When rhombohedral NiBr2 (space group R-3m) ((0001) biaxial strain, ε = +1.6%) is calculated with CHGNet 0.3.0+D3(BJ) (machine-learned potential), the E_strain is 2.006 meV atom⁻¹ and the mean in-plane normal stress in the tension-positive convention is 0.851 GPa.